Simulation summary

| Compound | Space group | System | Functional | Remark | E_pl of the lowest plasmon mode (best-conducting or average polarization) [eV] |
|---|---|---|---|---|---|
| LiPdTe2 | R-3m, rhombohedral | - | r2SCAN, for the best-conducting or the mean polarisation | above a zero of ε1 at 0.83 eV that is too damped to count | 6.78 |
| B2 NiGa | - | wavelength: 633, thickness: 10 | r2SCAN, for the best-conducting or the mean polarisation | above a zero of ε1 at 1.81 eV that is too damped to count | 17.89 |
| ZrMo7 | P4/mmm | - | r2SCAN, for the best-conducting or the mean polarisation | - | 11.14 |
| Th4As5S3 | P4mm | - | r2SCAN+rVV10, for the best-conducting or the mean polarisation | above a zero of ε1 at 1.95 eV that is too damped to count | 17.39 |
| HfTaRe2 | Fm-3m, cubic | - | r2SCAN, for the best-conducting or the mean polarisation | above a zero of ε1 at 1.58 eV that is too damped to count | 15.40 |
| Sc4GeS2 | Cmcm, orthorhombic | - | r2SCAN+rVV10, for the best-conducting or the mean polarisation | above a zero of ε1 at 1.82 eV that is too damped to count | 17.51 |
| merenskyite (PdTe2) | - | - | r2SCAN, for the best-conducting or the mean polarisation | above a zero of ε1 at 5.19 eV that is too damped to count | 17.85 |
| Hf5Sn2 | Cmcm, orthorhombic | - | r2SCAN, for the best-conducting or the mean polarisation | above a zero of ε1 at 1.30 eV that is too damped to count | 16.32 |